Q: What does DFT (r2SCAN) give for CuCo₄LiSi₂ (space group #123)?
A: The cell volume (8 atoms) is 81.84 Å³ and the volume per atom is 10.23 Å³.